DFT results

## MgLaAlO4 [No. 39]
DFT (PBEsol) results
formation enthalpy: -2.97 eV atom⁻¹